MnSe₂O₈ in C2/m, No. 12, at 300 K by r2SCAN+rVV10 => thermal-conductivity-weighted median phonon group velocity 2.6 km/s
NiLi₄SeO₆ in C2, No. 5 by r2SCAN+U => magnetic moment 0.17 μ_B/atom
CrTi₂N in P6₃/mmc, No. 194 by HSE06 (remark: doubtful: it includes the strain energy of another functional's geometry) => formation energy -0.82 eV per atom
bismuth indate (110) on silicon(100) by r2SCAN+rVV10 => minimum distance across the interface d_min 1.61 angstrom, interfacial dipole energy -0.530 eV
Ir₃Rh₃Hf₂ in Pmmm, No. 47 by r2SCAN => atomic volume 15.2 A^3/atom
Zn₂Ca₄Sr in P2₁/m, No. 11 by r2SCAN => average Bader volume of Sr 27.7 Å3, average Bader volume of Ca 23.1 Å3, average Bader volume of Zn 61.3 Å3
VMgF₄ in Cmmm, No. 65 by r2SCAN+U => MFA critical temperature T_c 117 K, Weiss temperature θ_W -117 K, total magnon bandwidth W_mag 20 meV, maximum magnon propagation speed 9.4 km/s, minimum spin-wave velocity 0.23 km/s
GdTmH2Cl4 in P-6m2 by HSE06 (remark: 4f levels left out) => computed lowest direct bandgap 5.31 eV
Sn₄NiCo (11-20) in R-3m, No. 166, 8.7 Å film by r2SCAN+rVV10 (remark: doubtful: it includes the strain energy of another functional's geometry) => surface energy σ 1.09 J/m2
Zn₁₂Dy (110) in I4/mmm, No. 139, a half-occupied layer of Zn termination above 2 Zn and 2 Zn and, on the other side, a half-occupied layer of Zn termination above 2 Zn and DyZn₂ by r2SCAN => average surface energy 1.29 J/m2, average isotropic surface stress (positive = tensile) 1.5 N/m
beta-cristobalite silica in I-42d, No. 122, +1.5% shear strain between [110] and [001] by PBEsol => E(ε) − E(0) 0.236 meV/atom, shear stress component 0.332 GPa
V2S3 in P21/c by r2SCAN => stiffness matrix element C12 19.6 GPa, stiffness matrix element C13 41.4 GPa, stiffness matrix element C22 155 GPa, stiffness matrix element C23 42.4 GPa, stiffness matrix element C33 139 GPa
Ga₆Rh in Ccce, No. 68 by r2SCAN => formation energy -0.23 eV per atom
SnPdPt₂ in P4/mmm, No. 123 by r2SCAN => imaginary part of the dielectric constant due to interband transitions at 0.5 eV 13, imaginary part of the dielectric constant due to interband transitions at 0.75 eV 19, imaginary part of the dielectric constant due to interband transitions at 1 eV 26, imaginary part of the dielectric constant due to interband transitions at 1.25 eV 34, imaginary part of the dielectric constant due to interband transitions at 1.5 eV 45, imaginary part of the dielectric constant due to interband transitions at 2 eV 40
Sc₂O₂Se in P6₃/mmc, No. 194, conduction-band electrons by HSE06 with spin–orbit coupling => thermopower at 900 K for a doping level of 1e+18 cm⁻³ -656 uV/K, thermopower at 900 K for a doping level of 1e+19 cm⁻³ -458 uV/K, thermopower at 900 K for a doping level of 1e+20 cm⁻³ -264 uV/K, thermopower at 900 K for a doping level of 1e+21 cm⁻³ -99 uV/K
BiPd₃P in Imma, No. 74 by r2SCAN => resistivity × MFP, worst axis 19.7 ×10⁻¹⁶ Ω m²
Na2Zn3F8 in C2/m, (111) surface by r2SCAN => surface energy σ 0.48 J/m2
IrGdH₃ in Cmcm, No. 63 by HSE06 => computed band-gap energy 0.00 eV
Tl3VCl6 in P21/c by r2SCAN+U+rVV10 => VBM-referenced center of mass of the occupied Cl 3p partial DOS -2.51 eV
SnRuMnTa in F-43m, No. 216, 119Sn Mössbauer resonance by r2SCAN => δ(Sn) relative to CaSnO₃ or SnO₂ 1.12 mm/s, QS(Sn) 0.00 mm/s
AlCr₈Nb₃ in R3m, No. 160 by r2SCAN => formation energy 0.11 eV per atom
Y₃NS₃ in Pnma, No. 62 by r2SCAN => max. phonon frequency 624 cm-1, highest zone-centre LO frequency 624 cm-1, average phonon frequency 232 cm-1, Debye temperature from the first moment of the phonon density of states 446 K, width of the widest forbidden frequency range between phonon bands 88 cm-1, zero-point energy correction 43.2 meV/atom
Pd₅Mg in Cmmm, No. 65 by r2SCAN => optical dielectric constant (real part, 633 nm) -12, imaginary part of the dielectric function at 633 nm 18
AuYSe₂ in Ama2, No. 40 by r2SCAN => EFG V_zz (Y) 6.87 ×10²¹ V/m², EFG asymmetry (Y) 0.37